Simulation summary

crystal & symmetry & functional & result \\
\hline
rhombohedral Hf$_2$ZrC$_2$ & R$\bar{3}$m, #166 & DFT (r2SCAN) & cell volume V (hexagonal axes) 227.8 Å³; number of atoms in the cell 15; volume per atom 15.19 Å³ \\
tetragonal AuInAg$_2$ & P4mm, #99 & DFT (PBEsol) & unit-cell volume 72.76 Å³; number of formula units Z 1; volume per atom 18.19 Å³ \\
Ca3SiO & R-3m & hybrid DFT (HSE06) & volume of the conventional unit cell (hexagonal axes) 948.1 Å³; number of formula units Z 9 \\
tetragonal Hf$_4$Co$_4$Ge$_7$ & I4/mmm, #139 & DFT (r2SCAN) & volume of the unit cell (60 atoms) 885.0 Å³ \\
cubic Sc$_3$Sn & Pm$\bar{3}$m, #221 & SevenNet-0 (machine-learned potential) & unit-cell volume (4 atoms) 92.18 Å³ \\
Rb2PdC2 & Pnnm & r²SCAN+rVV10 & unit cell volume (Z = 2) 259.3 Å³; volume per atom 25.93 Å³ \\
tetragonal RhGe$_2$ & I4/mcm, #140 & DFT (r2SCAN) & unit cell volume (Z = 4) 188.2 Å³; volume per atom 15.68 Å³ \\
trigonal ordered In$_{0.25}$Ga$_{0.75}$P$_{0.75}$Sb$_{0.25}$ & P3m1, #156 & sX-LDA & volume of the conventional unit cell 185.6 Å³; number of atoms in the cell 8 \\
Na3As-type Na$_3$Sb & - & PBE+D2 & unit cell volume (Z = 2) 217.3 Å³; volume per atom 27.16 Å³ \\
Ca2Ir2ZnSi & P4mm & revTPSS & unit-cell volume 121.1 Å³; number of atoms in the cell 6 \\
monoclinic Sr$_4$Bi$_3$SbO$_{14}$ & C2/m, #12 & DFT (PBEsol) & volume of the conventional unit cell (44 atoms) 650.4 Å³ \\
Cu2In3 & P-3m1 & DFT (r2SCAN) & unit cell volume (Z = 1) 96.19 Å³; volume per atom 19.24 Å³ \\
AgNi5 & Pmmm & EAM (force field) & volume of the conventional unit cell 73.72 Å³; number of atoms in the cell 6; volume per atom 12.29 Å³ \\
PtSbAs & Pca21 & r²SCANh & conventional cell volume (Z = 4) 242.6 Å³ \\
tetragonal ZnIn$_2$ZrN$_4$ & I$\bar{4}$, #82 & hybrid DFT (HSE06) & volume of the unit cell 233.1 Å³; number of atoms in the cell 16; volume per atom 14.57 Å³ \\
rhombohedral Ga$_4$N$_2$PAs & R3m, #160 & DFT (PBEsol) & cell volume V (hexagonal axes) 386.0 Å³; number of formula units Z 3 \\
monoclinic CsH$_3$Zn$_2$S$_2$O$_{10}$ & C2/m, #12 & DFT (r2SCAN) & unit cell volume (36 atoms) 454.8 Å³ \\
cubic Li$_3$Tl & Fm$\bar{3}$m, #225 & DFT (PBE) & unit cell volume (16 atoms) 297.6 Å³ \\
KSeO4 & P-1 & DFT (r2SCAN) & unit-cell volume (12 atoms) 204.3 Å³ \\
rhombohedral Co$_2$Pd$_2$Mn & R3m, #160 & DFT (PBEsol) & conventional cell volume (hexagonal axes, Z = 3) 192.1 Å³ \\
tetragonal ZrTaAg & P4/nmm, #129 & EAM (force field) & volume of the conventional unit cell 117.2 Å³; number of formula units Z 2 \\
hexagonal LaIr$_3$Pt$_2$ & P6/mmm, #191 & TM & volume of the unit cell (6 atoms) 106.8 Å³; volume per atom 17.80 Å³ \\
orthorhombic LaCd$_3$As$_3$ & Ama2, #40 & DFT (r2SCAN) & unit cell volume (Z = 4) 738.9 Å³; volume per atom 26.39 Å³ \\
orthorhombic MgNb$_2$O$_6$ & Pbcn, #60 & r²SCANh & volume of the conventional unit cell 405.4 Å³; number of formula units Z 4; volume per atom 11.26 Å³ \\